DFT results

Calculations on CsUBr6 (R-3m, no. 166) with r2SCAN+U yield an energy above hull of 0.0 meV/atom and a density of 4.46 g/cm³.

Calculations on YPd2Al (P63/mmc, no. 194) (at 9 gigapascals) with optB86b-vdW yield a density of states within about 0.2 eV of the Fermi level of 0.533 states/eV per atom.

With DFT (r2SCAN), we obtain for Na3Np2TcN6 (C2/m, no. 12) a magnetic moment of 0.00 μB/atom.

With DFT (r2SCAN), we obtain for CuNb3O8 (P21/c, no. 14) an elastic constant (C44) of 57.5 GPa, an elastic constant (C55) of 52.1 GPa, an elastic constant (C66) of 66.8 GPa, an elastic constant (C15) of -8.8 GPa, an elastic constant (C25) of -8.9 GPa and an elastic constant (C35) of -5.4 GPa.